First-principles data

beta-Cu₃V₂O₈, (010)-oriented surface, outermost layer O (out of CuO), subsurface Cu (out of CuO), O, V, CuO₄, V, O and CuO; r2SCAN meta-GGA; lowest empty surface level below the bottom of the conduction band: 0.56 eV; directionally averaged tensile surface stress: 1.1 N/m
LiErO2 in I41/amd, (101) surface, ending in Li over O; r2SCAN meta-GGA (remark: 4f levels left out); lowest empty surface level below the bottom of the conduction band: 0.48 eV; directionally averaged tensile surface stress: 0.5 N/m
Pb4Zr3TiO12 in Cm, (010) surface, ending in half a plane of Pb2Zr2O2 over O; r2SCAN meta-GGA; lowest empty surface level below the bottom of the conduction band: 0.16 eV; directionally averaged tensile surface stress: 1.1 N/m
BaY2O4 in Fd-3m, (111) surface, ending in half a plane of Y over Ba; r2SCAN meta-GGA; lowest empty surface level below the bottom of the conduction band: 2.78 eV; directionally averaged tensile surface stress: 0.1 N/m
Sr₂MgN₂ in Ibam, No. 72, (010)-oriented surface, outermost layer Sr, subsurface N; r2SCAN meta-GGA; lowest empty surface level below the bottom of the conduction band: 0.52 eV; directionally averaged tensile surface stress: 1.7 N/m
Co(BF₄)F in C2/c, No. 15, (001)-oriented surface, outermost layer half a plane of Co, subsurface F; r2SCAN+U; lowest empty surface level below the bottom of the conduction band: 0.10 eV; directionally averaged tensile surface stress: 0.3 N/m
Li2CoSiO4 in Pna21, (100) surface, ending in LiCoO2 over SiO; r2SCAN+U; lowest empty surface level below the bottom of the conduction band: 1.03 eV; directionally averaged tensile surface stress: -0.4 N/m
CrSiF₆ in P-1, No. 2, (10-1)-oriented surface, outermost layer F, subsurface F and F; r2SCAN+U; lowest empty surface level below the bottom of the conduction band: 0.96 eV; directionally averaged tensile surface stress: 1.8 N/m
BaSm₂CoO₅ in Immm, No. 71, (011)-oriented surface, outermost layer half a plane of Ba, subsurface O; r2SCAN+U (remark: 4f levels left out); lowest empty surface level below the bottom of the conduction band: 0.22 eV; directionally averaged tensile surface stress: 1.1 N/m
orthorhombic LiCuVO₄, (123)-oriented surface, outermost layer O, subsurface half a plane of Li, V, 2 O, O, O, LiCu₂ and O; r2SCAN meta-GGA; lowest empty surface level below the bottom of the conduction band: 0.25 eV; directionally averaged tensile surface stress: 0.7 N/m
NiSn(SO4)2 in C2/m, (100) surface, ending in half a plane of O over O; r2SCAN+U; lowest empty surface level below the bottom of the conduction band: 0.64 eV; directionally averaged tensile surface stress: 0.1 N/m
BaNd2CoS5 in I4/mcm, (101) surface, ending in half a plane of S over Nd; r2SCAN meta-GGA (remark: 4f levels left out); lowest empty surface level below the bottom of the conduction band: 0.16 eV; directionally averaged tensile surface stress: 0.2 N/m